Computed values

formula  space group  method  result
Al4PAs2Sb  R3m  SevenNet-0 (machine-learned potential)  cell volume V (hexagonal axes) 580.8 Å³; number of formula units Z 3
Hg6S2SeTe3  Cm  PBEsol  cell volume V (Z = 2) 734.6 Å³
Na2Li2ZrO4  C2/m  PET-OMat-S (machine-learned potential)  unit cell volume 222.9 Å³; number of formula units Z 2; volume per atom 12.38 Å³
AgAlC4N4  P-43m  WC  volume of the conventional unit cell 231.5 Å³; number of formula units Z 1
Sc3Bi2Te  C2/m  HSE06  conventional cell volume (Z = 2) 315.6 Å³
In2Al2N3Sb  Pmm2  LDA  volume of the conventional unit cell (8 atoms) 136.6 Å³
LuAP  P21/m  HSE06  volume of the unit cell (10 atoms) 129.5 Å³
SnSi3  Pmn21  PET-OMAD-S (machine-learned potential)  unit cell volume (8 atoms) 185.1 Å³; volume per atom 23.13 Å³
Co2CuAl4  R-3m  PBEsol  conventional cell volume (hexagonal axes, 21 atoms) 271.2 Å³; volume per atom 12.91 Å³
CsAuHgSe2  Cmme  MACE-MPA-0 (machine-learned potential)  unit cell volume (Z = 4) 695.3 Å³
HfCoNiSi2  P4/nmm  PBEsol  unit cell volume 130.9 Å³; number of formula units Z 2
ScZr4Cu  P4/mmm  r2SCAN+SOC  unit cell volume 129.0 Å³; number of formula units Z 1; volume per atom 21.49 Å³